- KSrSbF₆ in No. 143: r2SCAN meta-GGA volume of the unit cell (9 atoms) 136.3 Å³
- MoB2P4 in P3m1: r2SCAN meta-GGA volume of the unit cell (Z = 1) 95.06 Å³, volume per atom 13.58 Å³